Calculated properties

Formula; Space group; Theory; Result
monoclinic LiTlSrBr4; P2_1/m, monoclinic; r2SCAN+rVV10; "unit-cell volume 428.5 Å³; number of formula units Z 2"
PbSiGe2; Pmm2; PET-OMAD-S (machine-learned potential); "unit-cell volume 104.1 Å³; number of formula units Z 1"
shandite Co3Sn2S2; -; r2SCANh; unit-cell volume (hexagonal axes, 21 atoms) 339.1 Å³
cubic MnFe2Si; Fm-3m, cubic; LDA; "unit-cell volume 163.6 Å³; number of atoms in the cell 16; volume per atom 10.23 Å³"
orthorhombic Cr3Pd7Au2; Pmmn, orthorhombic; PBE; "unit-cell volume 370.8 Å³; number of atoms in the cell 24"
monoclinic TiSn2PtS8; Cm, monoclinic; rev-vdW-DF2; "unit-cell volume 501.0 Å³; number of atoms in the cell 24"
hexagonal Ti3Fe2Ga3; P-62m, hexagonal; MACE-MPA-0 (machine-learned potential); "unit-cell volume 113.5 Å³; number of formula units Z 1; volume per atom 14.18 Å³"
tetragonal NbS2; I4/m, tetragonal; PBEsol; "unit-cell volume 511.2 Å³; number of formula units Z 8"
orthorhombic FeCuB2; Imm2, orthorhombic; LDA; "unit-cell volume (Z = 2) 69.61 Å³; volume per atom 8.701 Å³"
MgHfN2; R-3m; r2SCAN; "unit-cell volume (hexagonal axes) 134.5 Å³; number of formula units Z 3"
orthorhombic Ba2PbO4; Pbam, orthorhombic; HSE12; "unit-cell volume (14 atoms) 245.7 Å³; volume per atom 17.55 Å³"
trigonal Ta3W2CN4; P3m1, trigonal; PET-OMat-S (machine-learned potential); unit-cell volume (10 atoms) 108.0 Å³